Computed values

Within LDA, ordered LiTa₀.₅Nb₀.₅O₃ (R3) (ordering with R3 symmetry, 60% of pairs unlike) is found to have an E − E(R3 order, 70% unlike pairs) of 111.5 meV per atom.